| Compound | Space group | Functional | Remark | Magnetic moment [μB/formula unit] |
|---|---|---|---|---|
| LiBO2 | Pca21 | HSE06 hybrid DFT | - | 0.00 |
| triclinic MnRhO₂(SeO₃) | P1̄, triclinic | r2SCAN+U+rVV10 | - | 0.00 |
| monoclinic Tl₄TiCrO₆ | C2/c, monoclinic | PBE+U | another spin order may be lower | 3.01 |
| tetragonal Hf₅Re₃Hg₃ | P4/nmm, tetragonal | r2SCAN meta-GGA | - | 0.00 |
| tetragonal cesium strontium bromide (CsSrBr₃) | P4/mbm, tetragonal | r2SCAN+rVV10 | - | 0.00 |
| orthorhombic V₃Rh₂Ir | Cmmm, orthorhombic | r2SCAN meta-GGA | - | 0.00 |
| tetragonal BaNd₂ZnO₅ | I4/mcm, tetragonal | r2SCAN meta-GGA | 4f moments left out | 0.00 |
| tetragonal CdCo₂GeO₅ | P4/nmm, tetragonal | PBE+U | - | 0.00 |